[PBEsol+DMFT] orthorhombic VW₃ [Immm, No. 71]: electronic specific heat coefficient = 4.264 mJ/(mol K²)
[PBEsol+DMFT] triclinic HfTiTa₂Se₈ [P1̄, No. 2]: electronic specific heat coefficient = 12.22 mJ/(mol K²)
[PBEsol+DMFT] orthorhombic Mg₄NiRhCo₂Sb₄ [I222, No. 23]: electronic specific heat coefficient = 50.48 mJ/(mol K²)
[PBEsol+DMFT] hexagonal Zr₃Ti₃Ge₂Si [P6̄2m, No. 189]: electronic specific heat coefficient = 13.608 mJ/(mol K²)
[PBEsol+DMFT] tetragonal Pd₈Al [I4/mmm, No. 139]: electronic specific heat coefficient = 23.940 mJ/(mol K²)
[PBEsol+DMFT] rhombohedral Co₄NiCu₃ [R3̄m, No. 166]: electronic specific heat coefficient = 143.60 mJ/(mol K²)
[PBEsol+DMFT] hexagonal FeCo₃ [P6₃/mmc, No. 194]: electronic specific heat coefficient = 63.64 mJ/(mol K²)
[PBEsol+DMFT] tetragonal CaPtFeSi₂ [I4̄m2, No. 119]: electronic specific heat coefficient = 6.405 mJ/(mol K²)
[PBEsol+DMFT] orthorhombic TiTa₂C₂ [Immm, No. 71], at the lattice parameters of HfTa₂C₂: electronic specific heat coefficient = 4.420 mJ/(mol K²)
[PBEsol+DMFT] orthorhombic Sc₂Mn₄SiGeC₂ [Amm2, No. 38], [100], [001] shear strain component = +6.75%: electronic specific heat coefficient = 85.41 mJ/(mol K²)
[PBEsol+DMFT] orthorhombic HfTiVN₄ [Cmc2₁, No. 36]: electronic specific heat coefficient = 5.873 mJ/(mol K²)
[PBEsol+DMFT] trigonal HfZrNbTe₆ [P3m1, No. 156]: electronic specific heat coefficient = 13.959 mJ/(mol K²)